Li6UO6 (R-3m) by r2SCAN meta-GGA → static dielectric constant 7
CuAu-I ordered InGaAs₂, conduction electrons by HSE06 + spin-orbit coupling → Seebeck coefficient at 900 K (doping 1e+18 per cm³) -257 μV/K, Seebeck coefficient at 900 K (doping 1e+19 per cm³) -118 μV/K
LaCoGa (No. 14) by r2SCAN meta-GGA → colour CIELAB (L*) 76, colour CIELAB (a*) 0.00, colour CIELAB (b*) 2, colour CIELAB (C*) 2
KCdSbCl₆ (No. 149), -2% biaxial strain in the (0001) plane by optPBE-vdW → energy relative to the unstrained cell 3.062 meV/atom, mean in-plane stress, positive in tension -0.709 GPa